DFT results

formula & space group & case & functional & γ$_{el}$ [mJ/(mol K²)] \\
\hline
NiBiSe & - & (001) slab, thickness: approx. 9 Å & PBEsol+DMFT & 4.998 \\
V$_{2}$Al & No. 139 & - & PBEsol+DMFT & 8.022 \\